DFT results

With LDA, we obtain for VNb$_2$ (I4/mmm) a unit cell volume of 93.34 Å³ and a number of formula units Z of 2.
With PBEsol+D3(BJ), we obtain for BaSr2CaO4 (Cmmm) a unit cell volume of 263.2 Å³ and a number of atoms in the cell of 16.
With LDA, we obtain for Sc3Tl2InTe6 (C2/m) a unit cell volume (Z = 2) of 682.0 Å³.
Calculations on CaMgO$_2$ (R$\bar{3}$m) with r2SCAN+rVV10 yield a unit cell volume (hexagonal axes) of 136.8 Å³ and a number of atoms in the cell of 12.
Calculations on CrNbC2 (P4/mmm) with revPBE yield a unit cell volume (Z = 1) of 41.78 Å³.
With r²SCAN, we obtain for Zr3In2N2 (P63/mmc) a unit cell volume of 232.8 Å³ and a number of atoms in the cell of 14.
With HSE06, we obtain for MgSc$_2$Zn (Cmmm) a unit cell volume of 169.2 Å³ and a number of formula units Z of 2.
With AM05, we obtain for low cristobalite (SiO$_2$) a unit cell volume (Z = 4) of 160.7 Å³.
Calculations on CdMg$_2$ZnSe$_2$Te$_2$ (Cmm2) with PBE yield a unit cell volume of 480.5 Å³ and a number of formula units Z of 2.
Calculations on Ba2SnAs2 (Cmc21) with PBEsol yield a unit cell volume (20 atoms) of 635.8 Å³.
Calculations on Tl$_2$Te (C2/c) with BEEF-vdW yield a unit cell volume (Z = 44) of 5028 Å³ and a volume per atom of 38.09 Å³.
With PBEsol, we obtain for magnetite (Fe$_3$O$_4$) (Fd$\bar{3}$m) (remark: doubtful) a unit cell volume (56 atoms) of 520.9 Å³.
With r2SCAN-L, we obtain for MgZn3S3Te (P3m1) a unit cell volume (8 atoms) of 180.0 Å³.
Calculations on BaPt3As (Cmcm) with r²SCAN yield a unit cell volume (Z = 4) of 407.7 Å³.
With r2SCAN+rVV10, we obtain for La2Pd2Bi (P4/mbm) a unit cell volume (10 atoms) of 250.6 Å³.
With r²SCAN, we obtain for Hf$_4$Ga$_2$CN (P$\bar{3}$m1) a unit cell volume of 126.3 Å³ and a number of atoms in the cell of 8.
With PBEsol+D3, we obtain for β-Na$_3$SbS$_4$ a unit cell volume (Z = 2) of 349.9 Å³ and a volume per atom of 21.87 Å³.
With BLYP, we obtain for YScC$_3$N$_6$ (Cm) a unit cell volume (Z = 2) of 276.2 Å³.
Calculations on BeZr$_6$Cl$_{12}$ (R$\bar{3}$) with r²SCAN yield a unit cell volume (hexagonal axes) of 1469 Å³ and a number of formula units Z of 3.
With SevenNet-l3i5+D3(BJ) (machine-learned potential), we obtain for Sc$_2$InAlO$_6$ (P$\bar{6}$m2) a unit cell volume of 118.1 Å³ and a number of atoms in the cell of 10.
Calculations on MgV$_5$O$_{12}$ (P1) with r2SCAN+U yield a unit cell volume (18 atoms) of 241.2 Å³.
With PBE0, we obtain for cubic Nb$_3$Sn a unit cell volume (Z = 2) of 147.2 Å³ and a volume per atom of 18.40 Å³.
Calculations on CdMgSSe (P3m1) with LDA yield a unit cell volume of 98.71 Å³, a number of formula units Z of 1 and a volume per atom of 24.68 Å³.
Calculations on Nb$_2$V$_4$InSn (P4/mmm) with r²SCAN yield a unit cell volume of 134.2 Å³ and a number of atoms in the cell of 8.